DFT results

Crystal	Symmetry	Theory	Unit cell volume [Å³]	Number of formula units Z
LiMgSb	P63mc	DFT (r2SCAN)	146.3	2